DFT results

With r2SCAN, we obtain for the (100) surface of SrNbIr (space group P4/nmm) (11.3 Å film) a surface energy of 1.40 J/m2.
Calculations on B2 PdCu(210) surface (space group #221) with r2SCAN yield a surface energy of 1.84 J/m2.
With r2SCAN, we obtain for V20Si4C7P(111) surface (space group #35) a surface energy of 2.99 J/m2.
Calculations on CdZnSeS(11-20) surface (space group #160) with r2SCAN yield a surface energy of 0.28 J/m2.
Calculations on Zr2Zn3Ga(013) surface (space group #69) with r2SCAN yield a surface energy of 1.82 J/m2.
Calculations on YbNiSn(201) surface (space group #62) (treated as non-magnetic) with r2SCAN yield a surface energy of 1.18 J/m2.
Calculations on Ti4CuAu3(021) surface (space group #25) with PBEsol yield a surface energy of 1.79 J/m2.
With r2SCAN, we obtain for YFe4Si2(121) surface (space group #58) a surface energy of 1.97 J/m2.
With r2SCAN, we obtain for Pb2O3(0001) surface (space group #148) (Pb-terminated, with 3 O beneath) a surface energy of 0.06 J/m2.
With r2SCAN, we obtain for TiVCo2SnBi(112) surface (space group #115) (treated as non-magnetic) a surface energy of 1.81 J/m2.
With r2SCAN, we obtain for scheelite-type RbTcO4(114) surface a surface energy of 0.20 J/m2.
Calculations on Sr2BeSi2O7(100) surface (space group #113) with r2SCAN yield a surface energy of 1.20 J/m2.
With HSE06, we obtain for FeRh2Sn(100) surface (space group #139) (d_slab = 6.1 Å) (remark: doubtful: it includes the strain energy of another functional's geometry) a surface energy of 1.81 J/m2.
With r2SCAN, we obtain for La7Al8ThO24(10-14) surface (space group #155) a surface energy of 1.61 J/m2.
With r2SCAN, we obtain for YAuTe2(01-13) surface (space group #156) a surface energy of 0.16 J/m2.
Calculations on TaCu5(101) surface (space group #123) (d_slab = 10.5 Å) with ADP (force field) yield a surface energy of 1.85 J/m2.